- ZnTa2O6 (P42/mnm), (100) surface, slab: large: the study of adsorption in HSE06 (starting from r2SCAN's structures) HSE06 adsorption energy of OH 1.91 eV